Calculated properties

[r2SCAN, averaged at 300 K, over all directions] ZrTe2O8 in C2/c: average hole effective mass = 2.18 mₑ